DFT results

Calculations on CeVSbO6 (space group P-31c) with r2SCAN+U shifted to the HSE06 gap yield a calculated absorption onset relative to the band gap of 0.11 eV, an optical absorption edge at 10 μm⁻¹ (direct transitions only) of 1.74 eV, an absorption coefficient at 589 nm from direct transitions of 51 per μm and a maximum theoretical PV efficiency for a 0.5-micrometer-thick absorber (direct absorption only) of 27.9 %. With mBJ, we obtain for AgSnP (space group R3m) a CBM effective mass of 0.26 m0. Calculations on a calcium vacancy in Ca2Ge3O8 (space group C2/m) (Δμ at the growth limit of lowest defect ΔHf) with r2SCAN with HSE06 band edges (remark: further charges may be stable) yield a midgap formation energy of 2.80 eV. Calculations on RbPu2Br6 (space group P-31m) with r2SCAN+rVV10 yield an enthalpy of formation of -1.93 eV atom⁻¹. Calculations on Ca2Zn2As3 (space group C2/m) with r2SCAN yield an rms displacement of Ca along the a axis at 298 K of 0.105 angstrom, an rms vibrational amplitude of Ca in the b direction at 298 K of 0.101 angstrom, an rms displacement of Ca along c at 298 K of 0.093 angstrom, an rms displacement of Zn along the a axis at 298 K of 0.110 angstrom, an rms vibrational amplitude of Zn in the b direction at 298 K of 0.102 angstrom and an rms displacement of Zn along c at 298 K of 0.103 angstrom. Calculations on a CdSe(100) [F-43m]/Cu2CdSiTe4(001) [I-42m] junction with r2SCAN+rVV10 yield an ideal work of separation of 0.861 J/m², a shortest film–substrate distance of 2.40 angstrom and an interface dipole of 0.547 eV. Calculations on SrPd2(111) [Fd-3m] on an Ag2BaS2(0001) [P-3m1] substrate with r2SCAN+rVV10 with HSE06 band edges (remark: this method failed a lab check: a barrier's change between two metals on one substrate) yield an n-type Schottky barrier height of 0.26 eV and a p-type Schottky barrier height of 1.72 eV. With PBEsol+DMFT, we obtain for FeGe2F6 (space group P-1) (biaxial ε∥ = -2%, (001) plane) a largest long-lived d-shell local moment in the paramagnetic state of 3.914 Bohr magnetons and a maximum instantaneous local moment of a d shell of 3.925 Bohr magnetons. With r2SCAN, we obtain for MgBe2Se3 (space group Cc) (remark: signs depend on the cell's orientation) a piezo constant e11 of -0.02 C/m², a piezo constant e12 of -0.05 C/m², a piezo constant e13 of 0.03 C/m², a piezo constant e15 of -0.03 C/m², a piezo constant e24 of -0.05 C/m² and a piezo constant e26 of -0.01 C/m². With a learned potential, we obtain for Cu3GaSe4 (space group I-42m) (pair: Cu Ga) a lowest energy to swap two atoms with a machine-learned force field (MLFF-optimized cells, not reoptimized by DFT) of 0.09 eV and a MLIP energy of the most stable alternative ordering relative to the crystal (smallest cells, or any cell if clearly below the crystal, relaxed with the MLIP but not DFT) of -3 meV/atom. Calculations on NH4H2PO3 (space group P2_1/c) with r2SCAN+rVV10 yield an occupation n_2p per N atom of 4.2, an occupied N 2p band center relative to the valence band maximum of -6.36 eV, an occupation n_1s per H atom of 0.5, an occupied H 1s band center relative to the valence band maximum of -5.73 eV, an occupation n_3p per P atom of 1.5 and an occupied P 3p band center relative to the valence band maximum of -4.83 eV. With r2SCAN+rVV10 shifted to the HSE06 gap, we obtain for Na3Ce2AcS6 (space group C2/m) a n∞ of 2.06, a high-frequency dielectric constant ε∞ of 4.24, a real part of the complex refractive index at 589 nm of 2.12, a birefringence Δn at long wavelengths of 0.102, a Δn at 589 nm of 0.116 and a constringence of 24. With r2SCAN, we obtain for HfMn4Ni15 (space group P4/mmm) a cell volume per atom of 11.5 Å3/atom. Calculations on Y2Mg3Pd2 (space group C2/m) with r2SCAN (remark: metallic, and in good metals electrons carry most of the heat) yield a bulk/shear modulus ratio of 2.30, a longitudinal wave velocity of 4.62 km s⁻¹, a vt of 2.42 km s⁻¹, a Debye-averaged speed of sound of 2.71 km s⁻¹, a Debye temperature (ΘD) of 289 K and a minimum lattice thermal conductivity of 0.67 W/m·K. Calculations on Cs2YInI6 (space group Fm-3m) with r2SCAN+rVV10 yield an enthalpy of formation of -1.45 eV atom⁻¹. With optB88-vdW, we obtain for CoCu5 (space group P4/mmm) (+0.75% uniaxial strain along [001]) a D(E) averaged from about 0.2 eV below to about 0.2 eV above EF of 0.573 states/eV per atom, a spin polarization near the Fermi level of -47.60 % and a max. atomic spin moment ms of 1.580 Bohr magnetons. Calculations on a dilute Mn dopant in ScRh6P4 (space group P-6) with r2SCAN (remark: it replaces Rh) yield an enthalpy of dissolution per solute atom at saturation of 0.02 eV, a change in volume on solute incorporation of -0.4 Å³ per solute atom and a solute magnetic moment of 3.4 Bohr magnetons. Calculations on the (110) Tb4FeGa12 surface (space group Im-3m) (a half-occupied layer of Ga termination above Tb2Ga2) with r2SCAN yield an E_vac − EF of 3.92 eV. With PBEsol, we obtain for Na2AgSb (space group Cmcm) a wavenumber of the lowest-lying optical phonon at the Brillouin zone centre (negative if imaginary) of 51.06 cm-1, an orientation-averaged phonon thermal conductivity at 300 K of 1.218 W/m·K and an average lattice thermal conductivity of the isotopically pure crystal at 300 K of 1.219 W/m·K. Calculations on TlInF3 (space group I4/mmm) with r2SCAN yield a hole effective mass mh* in the (001) plane of 1.9 m0. Calculations on NaMgSb (space group P4/nmm) with r2SCAN yield a modulus of elasticity in shear of 18 GPa and a tensile modulus of 44 GPa. With r2SCAN, we obtain for Cu4Au5Zn4 (space group I4/m) an enthalpy of formation of -0.14 eV atom⁻¹. Calculations on TiPdTe4 (space group P-3m1) with PBEsol yield a G_Hill of 24.63 GPa, a VRH-averaged elastic modulus E of 62.91 GPa, a stiffness matrix element C11 of 98.26 GPa, a stiffness matrix element C12 of 35.69 GPa, a stiffness matrix element C13 of 27.84 GPa and a stiffness matrix element C33 of 59.55 GPa. With r2SCAN+rVV10, we obtain for AcPtI (space group P-3m1) an occupation n_5d per Pt atom of 9.0, an occupied Pt 5d band center relative to the valence band maximum of -2.70 eV, an occupation n_6d per Ac atom of 1.9, an occupation n_5f per Ac atom of 0.4, an occupied Ac 5f band center relative to the valence band maximum of -2.66 eV and an occupation n_5p per I atom of 5.2. With HSE06, we obtain for Li3UNp2S6 (space group C2/m) a calculated E_gap of 0.74 eV. With r2SCAN, we obtain for the (0001) YZnGe surface (space group P6_3/mmc) a surface energy γ of 1.52 J/m². With r2SCAN+rVV10, we obtain for P4O7Se (space group P-1) a calculated E_gap of 3.82 eV. With r2SCAN+U, we obtain for EuAmZrTiO6 (space group F-43m) a modulus of the Eu atomic spin moment with SO coupling of 6.77 Bohr magnetons, a modulus of the Am atomic spin moment with SO coupling of 6.24 Bohr magnetons, a modulus of the Ti atomic spin moment with SO coupling of 0.18 Bohr magnetons and a total spin magnetization with SOC of 13.83 μB per formula unit. With r2SCAN with spin–orbit coupling, we obtain for K2MnCr2Se6 (space group C2/m) a magnetocrystalline anisotropy constant of 0.029 MJ/m³, a magnetocrystalline anisotropy energy of 0.016 meV per magnetic atom and a spin magnetization μ₀M of 0.39 T. With r2SCAN, we obtain for CuMg30AlO32 (space group P4/mmm) a wavenumber of the most intense infrared band of 396 cm-1, an absolute infrared intensity of the most intense band of 7608 km/mol, a summed IR intensity ΣI_IR of 38664 km/mol and a highest LO frequency of the IR-active modes of 741 cm-1. With BEEF-vdW, we obtain for SrPdH2 (space group R-3m) a wavenumber of the lowest-lying optical phonon at the Brillouin zone centre (negative if imaginary) of 85.91 cm-1. With r2SCAN+rVV10, we obtain for Rb4Bi3UTe8 (space group R-3m) a ΔE_hull of 4 meV/atom, an atomization energy per atom of 3.17 eV atom⁻¹, a volumetric mass density of 6.01 g/cm3 and a formation enthalpy with spin-orbit coupling of -0.799 eV atom⁻¹.